Computed values

WCu3 (P-1) by DFT (r2SCAN) => mass per unit volume 12.20 g/cc, energy relative to competing phases 66 meV per atom, cohesion energy 4.85 eV/atom, total density of states (TDOS) at EF 0.34 per eV per atom
TaFeSi₂ (Cmce), no spin by DFT (r2SCAN) => mass per unit volume 9.46 g/cc, cohesion energy 5.92 eV/atom, total density of states (TDOS) at EF 0.512 per eV per atom
amorphous Se-Ge-Te (33 at.% Ge and 10 at.% Te, balance Se) by r2SCAN+rVV10 (remark: a learned potential made the glass) => mass density ρm 4.383 g/cc, Young's modulus (Y) 17.715 GPa, average CN 2.650, mean bond distance 2.420 angstrom, formation energy per atom (E_form) -0.161 eV/atom
HfBe₅ (P6/mmm) by DFT (r2SCAN) => mass per unit volume 6.11 g/cc, energy relative to competing phases -20 meV per atom, cohesion energy 4.49 eV/atom, total density of states (TDOS) at EF 0.25 per eV per atom; vs measured: density 6.006 g/cm³ (X-ray density)
antiperovskite Cr₃GaN, no spin by DFT (r2SCAN) => mass per unit volume 7.29 g/cc, cohesion energy 3.73 eV/atom, total density of states (TDOS) at EF 0.991 per eV per atom
MgTaSbO6 (P-421m) by r2SCAN+rVV10 => mass per unit volume 6.93 g/cc, cohesion energy 5.92 eV/atom
Ru₂CuAl₄ (R-3m) by DFT (r2SCAN) => mass per unit volume 6.245 g/cc, average nearest-neighbor distance 2.488 angstrom, a-axis length 4.232 angstrom, unit cell dimension c 19.22 angstrom, mean distance d_avg of the 11 nearest atoms from the Ru site 2.635 angstrom
amorphous aluminum zinc tin oxide (Al₀.₃₈Zn₀.₃₄Sn₀.₂₈O₁.₄₇) by r2SCAN+rVV10 (remark: a learned potential made the glass) => mass density ρm 5.122 g/cc, Young's modulus (Y) 131 GPa, average cation coordination 4.87, mean bond distance 1.951 angstrom, formation energy per atom (E_form) -2.26 eV/atom
KRh2P2 (I4/mmm) by DFT (r2SCAN) => mass per unit volume 5.09 g/cc, energy relative to competing phases -99 meV per atom, cohesion energy 4.55 eV/atom, total density of states (TDOS) at EF 0.27 per eV per atom
zirconium(IV) oxide (Pca2₁) by DFT (r2SCAN) => mass per unit volume 5.99 g/cc, energy relative to competing phases 17 meV per atom, cohesion energy 7.52 eV/atom; vs measured: ZrO2 (baddeleyite, P21/c): density 5.826 g/cm³; ZrO2 (phase not stated): cohesive energy 7.6 eV per atom
Pt2VO7 (Cc), no spin by r2SCAN+rVV10 => mass per unit volume 8.81 g/cc, cohesion energy 4.93 eV/atom, total density of states (TDOS) at EF 0.525 per eV per atom
tungstenite (tungsten(IV) sulfide) (P6₃/mmc) by r2SCAN+rVV10 => mass per unit volume 7.58 g/cc, energy relative to competing phases -916 meV per atom, cohesion energy 5.77 eV/atom; vs measured: density 7.51 g/cm³, cohesive energy 5.78 eV per atom
Sc₂CS (R-3m) by DFT (r2SCAN) => mass per unit volume 3.65 g/cc, energy relative to competing phases -62 meV per atom, cohesion energy 6.20 eV/atom, total density of states (TDOS) at EF 0.03 per eV per atom
InGa₄ (I4/mmm) by DFT (r2SCAN) => mass per unit volume 6.41 g/cc
CuZn₂Al (P4mm) by DFT (PBEsol) => mass per unit volume 6.70 g/cc, energy relative to competing phases 81 meV per atom, total density of states (TDOS) at EF 0.33 per eV per atom
CaMn4O8 (P21/c) by r2SCAN+U => mass per unit volume 4.53 g/cc, energy relative to competing phases -4 meV per atom
BaMnNbO₅ (P-1) by r2SCAN+U => mass per unit volume 5.61 g/cc
FeNi2Pt8 (C2/m) by DFT (r2SCAN) => mass per unit volume 18.2 g/cc
amorphous Al₃₆Si₄.₉O₄₉.₆N₉.₅ by r2SCAN+rVV10 (remark: a learned potential made the glass) => mass density ρm 3.048 g/cc, Young's modulus (Y) 164.636 GPa, average cation coordination 4.392, mean bond distance 1.805 angstrom, formation energy per atom (E_form) -2.837 eV/atom
V₅WSi₂ (P-4) by DFT (r2SCAN) => mass per unit volume 7.55 g/cc, energy relative to competing phases 124 meV per atom, cohesion energy 5.44 eV/atom, total density of states (TDOS) at EF 0.70 per eV per atom
SrCaSiO4 (Pnma) by DFT (r2SCAN) => mass per unit volume 3.49 g/cc, energy relative to competing phases 7 meV per atom, cohesion energy 6.13 eV/atom; vs measured: SrCaSiO4 (α'L, Pna21): density 3.946 g/cm³ (X-ray density)
A15 Mo₃Ir by DFT (r2SCAN) => mass per unit volume 13.01 g/cc, cohesion energy 6.10 eV/atom, total density of states (TDOS) at EF 1.099 per eV per atom
KGa₃ (I-4m2) by r2SCAN+rVV10 => mass per unit volume 4.40 g/cc, energy relative to competing phases -10 meV per atom, cohesion energy 2.73 eV/atom
Mg₂Ti₃Pt₂₃ (P2/m) by DFT (r2SCAN) => mass per unit volume 18.15 g/cc, energy relative to competing phases 100 meV per atom, cohesion energy 5.82 eV/atom, total density of states (TDOS) at EF 0.94 per eV per atom